Calculated properties

According to r2SCAN meta-GGA, Al on Hf's site next to Si on Hf's site in monoclinic HfO2 in P21/c has a binding energy (positive if they attract) (Al_Hf(0) + Si_Hf(0) → Al_Hf–Si_Hf(0)) of 0.99 eV and a binding energy (positive if they attract) (Al_Hf(-1) + Si_Hf(0) → Al_Hf–Si_Hf(-1)) of 0.80 eV.
At the HSE06 hybrid DFT level, the (C_i–P_C) defect complex in 4H-CSi (remark: P_C–C_i(+3) has rearranged away from the named sites) shows a binding energy (positive if they attract) (P_C(+1) + C_i(+2) → P_C–C_i(+3)) of -0.78 eV.
At the PBE0 level, Na on Zn's site next to a vacancy of Zn in wurtzite ZnO in P63mc (remark: the host may rearrange around Na_Zn–v_Zn(0); a level of Na_Zn may be missing) shows a binding energy (positive if they attract) (Na_Zn(-1) + v_Zn(+1) → Na_Zn–v_Zn(0)) of 1.34 eV.
At the r2SCAN meta-GGA level, a vacancy of Al next to interstitial H in zinc-blende AlAs in F-43m (remark: v_Al–H_i can rearrange into a lower defect; v_Al can rearrange into a lower defect) shows a binding energy (positive if they attract) (v_Al(0) + H_i(+1) → v_Al–H_i(+1)) of 1.31 eV, a binding energy (positive if they attract) (v_Al(-1) + H_i(+1) → v_Al–H_i(0)) of 1.93 eV, a binding energy (positive if they attract) (v_Al(-2) + H_i(+1) → v_Al–H_i(-1)) of 2.27 eV and a binding energy (positive if they attract) (v_Al(-1) + H_i(-1) → v_Al–H_i(-2)) of 2.17 eV.
According to HSE06 hybrid DFT, the (V_Al–C_Al) defect complex in α-Al2O3 (remark: C_Al–v_Al(-3) may not be converged; v_Al can rearrange into a lower defect) has a binding energy (positive if they attract) (C_Al(0) + v_Al(-3) → C_Al–v_Al(-3)) of 0.97 eV.
At the r2SCAN meta-GGA level, F on O's site next to a vacancy of Zr in HfZrO4 in Pc (an ordered alloy) (remark: the host may rearrange around F_O–v_Zr(0); F_O–v_Zr can rearrange into a lower defect; the host may rearrange around v_Zr(-1); v_Zr can rearrange into a lower defect) shows a binding energy (positive if they attract) (F_O(+1) + v_Zr(-1) → F_O–v_Zr(0)) of 0.91 eV.
At the HSE06 hybrid DFT level, the (N_O–F_O) defect complex in rhombohedral perovskite AlLaO3 shows a binding energy (positive if they attract) (F_O(+1) + N_O(+4) → F_O–N_O(+5)) of -0.21 eV, a binding energy (positive if they attract) (F_O(+1) + N_O(+3) → F_O–N_O(+4)) of -0.41 eV, a binding energy (positive if they attract) (F_O(+1) + N_O(0) → F_O–N_O(+1)) of 0.13 eV and a binding energy (positive if they attract) (F_O(+1) + N_O(-1) → F_O–N_O(0)) of 0.20 eV.
At the r2SCAN meta-GGA level, Zn on Sn's site next to a vacancy of O in rutile SnO2 in P42/mnm shows a binding energy (positive if they attract) (Zn_Sn(-1) + v_O(+2) → Zn_Sn–v_O(+1)) of 1.87 eV and a binding energy (positive if they attract) (Zn_Sn(-2) + v_O(+2) → Zn_Sn–v_O(0)) of 2.61 eV.
At the PBE0 level, the (Cu_i–C_Si) defect complex in α-quartz O2Si (remark: C_Si–Cu_i(-3) can rearrange into a lower defect; the host may rearrange around C_Si–Cu_i(-3); some electrons of C_Si–Cu_i(-3) may be the host's own; C_Si–Cu_i(-3) may not be converged; C_Si–Cu_i can rearrange into a lower defect; some electrons of C_Si(-2) may be the host's own; the host may rearrange around C_Si(-2); the host may rearrange around Cu_i(-1)) shows a binding energy (positive if they attract) (C_Si(-2) + Cu_i(-1) → C_Si–Cu_i(-3)) of 1.81 eV.
At the r2SCAN meta-GGA level, the (La_Zr–F_O) defect complex in zircon (O4SiZr) shows a binding energy (positive if they attract) (F_O(+1) + La_Zr(-1) → F_O–La_Zr(0)) of 0.60 eV.
According to HSE06 hybrid DFT, the (Mo_In–Hf_In) defect complex in bixbyite In2O3 in Ia-3, #206 has a binding energy (positive if they attract) (Hf_In(+1) + Mo_In(+2) → Hf_In–Mo_In(+3)) of -0.63 eV and a binding energy (positive if they attract) (Hf_In(+1) + Mo_In(+1) → Hf_In–Mo_In(+2)) of -0.30 eV.
At the r2SCAN meta-GGA level, the (V_P–V_In) defect complex in cubic InP in F-43m, #216 (remark: v_In(0) can rearrange into a lower defect; the host may rearrange around v_In(0); v_In can rearrange into a lower defect) shows a binding energy (positive if they attract) (v_In(0) + v_P(+1) → v_In–v_P(+1)) of 1.87 eV.
According to HSE06 hybrid DFT, the (Nb_Zr–Ga_Zr) defect complex in monoclinic O2Zr in P2_1/c, #14 has a binding energy (positive if they attract) (Fermi level at mid-gap) of 0.39 eV and a binding energy (positive if they attract) (between neutral defects) of 3.39 eV.
According to r2SCAN meta-GGA, Mg on Ga's site next to N on P's site in zinc-blende GaP in F-43m has a binding energy (positive if they attract) (Mg_Ga(-1) + N_P(0) → Mg_Ga–N_P(-1)) of 0.78 eV.
According to HSE06 hybrid DFT, interstitial H next to interstitial H in zinc-blende SiGe in F-43m (an ordered alloy) has a binding energy (positive if they attract) (Fermi level at the valence band's top) of 0.91 eV, a binding energy (positive if they attract) (Fermi level at mid-gap) of 1.79 eV, a binding energy (positive if they attract) (Fermi level at the conduction band's bottom) of 0.69 eV and a binding energy (positive if they attract) (between neutral defects) of 2.51 eV.
According to r2SCAN meta-GGA, the (V_Al–Ca_Al) defect complex in 2H-AlN (remark: Ca_Al–v_Al(+2) can rearrange into a lower defect; the host may rearrange around Ca_Al–v_Al(+2); Ca_Al–v_Al can rearrange into a lower defect; v_Al can rearrange into a lower defect) has a binding energy (positive if they attract) (Ca_Al(+1) + v_Al(+1) → Ca_Al–v_Al(+2)) of 1.48 eV.
At the HSE06 hybrid DFT level, the (H_i–C_B) defect complex in h-BN in P6_3/mmc, #194 shows a binding energy (positive if they attract) (C_B(+1) + H_i(+1) → C_B–H_i(+2)) of -0.81 eV and a binding energy (positive if they attract) (C_B(+1) + H_i(-1) → C_B–H_i(0)) of 2.63 eV.
At the HSE06 hybrid DFT level, the (N_O–Al_Ga) defect complex in beta-Ga2O3 in C2/m, #12 shows a binding energy (positive if they attract) (Fermi level at mid-gap) of -0.11 eV, a binding energy (positive if they attract) (Fermi level at the conduction band's bottom) of -0.17 eV and a binding energy (positive if they attract) (between neutral defects) of -0.11 eV.
According to HSE06 hybrid DFT, the (V_Ca–V_Ca) defect complex in fluorite CaF2 (remark: the host may rearrange around v_Ca–v_Ca(-1); the host may rearrange around v_Ca(0)) has a binding energy (positive if they attract) (v_Ca(-1) + v_Ca(0) → v_Ca–v_Ca(-1)) of 1.41 eV.
At the PBE0 level, the (W_In–Mg_Zn) defect complex in GaInO4Zn in P2/m, #10 (alloy in an ordered configuration) shows a binding energy (positive if they attract) (Mg_Zn(0) + W_In(+2) → Mg_Zn–W_In(+2)) of 0.02 eV and a binding energy (positive if they attract) (Mg_Zn(0) + W_In(+1) → Mg_Zn–W_In(+1)) of 0.01 eV.
According to HSE06 hybrid DFT, the (Se_Si–Au_Si) defect complex in diamond cubic Si in Fd-3m, #227 has a binding energy (positive if they attract) (Fermi level at the valence band's top) of 0.91 eV, a binding energy (positive if they attract) (Fermi level at mid-gap) of 1.67 eV, a binding energy (positive if they attract) (Fermi level at the conduction band's bottom) of 1.72 eV and a binding energy (positive if they attract) (between neutral defects) of 2.00 eV.